PBEsol predicts that CaSiS3 [No. 221] has a unit cell volume (5 atoms) of 94.87 Å³ and a volume per atom of 18.97 Å³. PBEsol predicts that SnRh12Mo2Ge [No. 139] has a unit cell volume of 450.3 Å³ and a number of formula units Z of 2.